DFT results

Calculations on Ca2Mn2N (P4/mmm) with PET-OMat-S (machine-learned potential) yield a volume of the conventional unit cell of 96.47 Å³ and a number of atoms in the cell of 5.
Calculations on pyrochlore V2Lu2O7 with r²SCANh yield a cell volume (Z = 8) of 964.5 Å³.
Calculations on orthorhombic GaPd2Ti2Sb (Pmn21) with DFT-r2SCAN yield a volume of the unit cell (12 atoms) of 223.1 Å³ and a volume per atom of 18.59 Å³.
Calculations on MgCu2 (P6/mmm) with WC yield a volume of the conventional unit cell (3 atoms) of 41.74 Å³.
With DFT-r2SCAN, we obtain for hexagonal Fe3Ge a volume of the unit cell of 98.16 Å³ and a number of formula units Z of 2.
Calculations on hexagonal Be3Pt2Sc (P6/mmm) with DFT-r2SCAN yield a volume of the unit cell of 79.86 Å³, a number of atoms in the cell of 6 and a volume per atom of 13.31 Å³.
Calculations on tetragonal Ga2Ru3W (I4/mmm) with DFT-r2SCAN yield a conventional cell volume of 334.3 Å³ and a number of formula units Z of 4.
With r²SCAN+U, we obtain for KNpTaO6 (Imma) a conventional cell volume (Z = 4) of 613.8 Å³.
With DFT-r2SCAN, we obtain for tetragonal MgS2 (P-421m) a volume of the conventional unit cell (6 atoms) of 123.8 Å³.
Calculations on orthorhombic Ga2Zr (Fddd) with DFT-PBE yield a unit-cell volume (24 atoms) of 450.2 Å³.
With DFT-PBE, we obtain for orthorhombic MnCs2P2 (Ibam) a cell volume of 669.4 Å³, a number of formula units Z of 4 and a volume per atom of 33.47 Å³.
With optB88-vdW, we obtain for VSeTe (R3m) a unit cell volume (hexagonal axes, Z = 3) of 209.7 Å³.
Calculations on InGa4N5 (C2/m) with MACE-MPA-0+D3(BJ) (machine-learned potential) yield a unit-cell volume of 201.8 Å³ and a number of formula units Z of 2.
With DFT-r2SCAN, we obtain for tetragonal Ag2SrGeSi (I4mm) a unit-cell volume of 208.2 Å³ and a number of atoms in the cell of 10.
With RPBE, we obtain for trigonal GeSn5 (P3m1) a volume of the unit cell (Z = 1) of 217.0 Å³.
Calculations on Zn6PtO8 (Pnnm) with DFT-HSE06 yield a unit cell volume (30 atoms) of 347.4 Å³ and a volume per atom of 11.58 Å³.